Task: estimate the r2SCAN result for AuTaZr [P4/nmm, No. 129].
Answer: cell volume per atom 19.2 Å^3/atom

Task: estimate the r2SCAN+D3(BJ) result for Ru₂Si [Pnma, No. 62].
Answer: cell volume per atom 12.8 Å^3/atom